First-principles data

r2SCAN run on BPSi2 (space group I-42d) finished: C11 = 235 GPa, C12 = 71.5 GPa, C13 = 70.9 GPa, C33 = 233 GPa, C44 = 125 GPa, C66 = 126 GPa
r²SCAN+rVV10 and r²SCAN run on BS4SbSn (space group P2_1) finished: C11 = 33.9 GPa, C12 = 2.1 GPa, C13 = 9.7 GPa, C22 = 113 GPa, C23 = 0.8 GPa, C33 = 35.0 GPa
r2SCAN run on Co5In6 (space group Immm) finished: C11 = 188 GPa, C12 = 62.4 GPa, C13 = 43.5 GPa, C22 = 161 GPa, C23 = 71.3 GPa, C33 = 187 GPa
r2SCAN run on Sc-Ni-Rh-Au compound Sc4NiRh2Au (space group R-3m) finished: C11 = 189 GPa, C12 = 107 GPa, C13 = 97.5 GPa, C33 = 191 GPa, C44 = 39.5 GPa, C14 = -8.5 GPa
r²SCAN+rVV10 run on C6H8N10S2Zn (space group P-1) finished: C44 = 4.8 GPa, C55 = 3.4 GPa, C66 = 4.1 GPa, C14 = 2.8 GPa, C15 = 1.3 GPa, C16 = 2.5 GPa
r²SCAN+U run on calcium iron molybdenum oxide (Ca3Fe2Mo2O12) (space group P1) finished: C45 = -2.5 GPa, C46 = 0.0 GPa, C56 = -0.8 GPa
r²SCAN+U run on barium yttrium nickel oxide (Ba5Y8Ni4O21) (space group I4/m) finished: C16 = 5.8 GPa
r2SCAN run on RuAsTe (space group P21/c) finished: C46 = -24.9 GPa
r²SCAN+rVV10 run on C10H24Cl4CuN4S2 (space group P-1) finished: C45 = -0.4 GPa, C46 = 3.2 GPa, C56 = 2.1 GPa
r2SCAN run on ordered Hf0.5Ti0.5O2 (space group P2_12_12) finished: C11 = 319 GPa, C12 = 180 GPa, C13 = 186 GPa, C22 = 354 GPa, C23 = 133 GPa, C33 = 313 GPa
r²SCAN+rVV10 run on palladium indium antimonide (Pd3InSb8) (space group R-3) finished: C15 = -6.4 GPa
r2SCAN run on Pd2Pt5Zn (space group I4/mmm) finished: C11 = 297 GPa, C12 = 212 GPa, C13 = 190 GPa, C33 = 302 GPa, C44 = 86.7 GPa, C66 = 107 GPa
r2SCAN run on BaMg2IrGa (space group P4/mmm) finished: C11 = 150 GPa, C12 = 6.7 GPa, C13 = 10.5 GPa, C33 = 207 GPa, C44 = 16.2 GPa, C66 = 14.1 GPa
r2SCAN run on Nb-Ru-Pd compound Nb6RuPd (space group Pm-3) finished: C11 = 389 GPa, C12 = 118 GPa, C44 = 62.8 GPa
r2SCAN run on Mg-Nb-Ru compound MgNbRu2 (space group P4/mmm) finished: C11 = 356 GPa, C12 = 123 GPa, C13 = 101 GPa, C33 = 249 GPa, C44 = 67.3 GPa, C66 = 100 GPa
r2SCAN run on B4Dy2O9 (space group P-1) finished: C11 = 314 GPa, C12 = 89.0 GPa, C13 = 115 GPa, C22 = 282 GPa, C23 = 122 GPa, C33 = 312 GPa